Calculated properties

[r2SCAN and r2SCAN+rVV10] mercury cadmium sulfide HgCd₃S₄ in P4̄3m (remark: signs depend on the cell's orientation): ions' part of the Pockels coefficient (r41) = -3.01 pm/V
[r2SCAN and r2SCAN+rVV10] MoO2F2 in Pmc21 (remark: signs depend on the cell's orientation): ions' part of the Pockels coefficient (r33) = 10.7 pm/V, ions' part of the Pockels coefficient (r13) = 1.12 pm/V, ions' part of the Pockels coefficient (r23) = -0.63 pm/V, ions' part of the Pockels coefficient (r51) = 0.17 pm/V, ions' part of the Pockels coefficient (r42) = 0.11 pm/V
[r²SCAN] Y2VO4(AsO4) in I-4m2 (remark: signs depend on the cell's orientation): ions' part of the Pockels coefficient (r13) = -0.75 pm/V, ions' part of the Pockels coefficient (r51) = 0.32 pm/V
[r²SCAN] yttrium gallium sulfide Y₃GaS₆ in Cmc2₁ (remark: signs depend on the cell's orientation): ions' part of the Pockels coefficient (r33) = 1.39 pm/V, ions' part of the Pockels coefficient (r23) = -0.86 pm/V, ions' part of the Pockels coefficient (r42) = -0.47 pm/V, ions' part of the Pockels coefficient (r13) = -0.33 pm/V, ions' part of the Pockels coefficient (r51) = -0.22 pm/V